When Mg2Zr2S5 (P-3m1) is calculated with r2SCAN, the net spin moment is 0.00 μ_B/atom.
When Au4K3 (R-3m) (compare: mixture) is calculated with PBE, the volume per atom (PBE) is 30.78 Å^3/atom and the formation energy ΔEf at the Perdew–Burke–Ernzerhof level is -0.321 eV per atom.
When C2SiW (R3m) is calculated with PBEsol (remark: without LO-TO splitting), the maximum zone-center phonon frequency (no LO-TO splitting) is 781 cm-1.
We ran PBE+D3(BJ) on 1T-S2Sn (biaxial ε∥ = -0.5%, (0001) plane) and found that its Voigt–Reuss–Hill shear modulus is 23.28 GPa, its modulus of elasticity (Hill average) is 57.63 GPa, its elastic tensor component C11 is 130.2 GPa, its elastic tensor component C12 is 34.31 GPa and its elastic tensor component C13 is 13.88 GPa.